First-principles data

When HfNbCSb (P63mc) is calculated with LDA, the electronic density of states near the Fermi level (within about 0.2 eV) is 0.311 states/eV per atom.

We ran r2SCAN on Nb3Fe8Sn (P3m1) and found that its elastic stiffness constant C11 is 285 GPa, its elastic stiffness constant C12 is 104 GPa, its elastic stiffness constant C13 is 92.2 GPa, its elastic stiffness constant C33 is 279 GPa, its elastic stiffness constant C44 is 68.4 GPa and its elastic stiffness constant C14 is 2.7 GPa.